Ti2CO (space group R-3m)
functional: r2SCAN
cell volume V (hexagonal axes, 12 atoms): 119.8 Å³

TiPdAl2 (space group P4/mmm)
functional: r2SCAN
cell volume V (Z = 1): 60.56 Å³